Computed values

| compound | symmetry | theory | result |
|---|---|---|---|
| Li₂AgMnCl₆ | P1 | HSE06 | largest sphere-integrated Mn moment magnitude 4.30 μ_B; largest sphere-integrated Ag moment magnitude 0.32 μ_B |
| ZnNiF₄ | C2/c | HSE06 | largest sphere-integrated Ni moment magnitude 1.77 μ_B |